DFT results

[PBEsol] FePtNi14 (Amm2): cell volume per atom = 11 Å³/atom
[r²SCAN] YPt2Sn (P6_3/mmc, hexagonal): cell volume per atom = 20 Å³/atom
[rMS-RPBEl] Mn3N (P6_322, hexagonal) (remark: doubtful): cell volume per atom = 11 Å³/atom
[r²SCAN] YScSi2O4N2 (P-1): cell volume per atom = 12 Å³/atom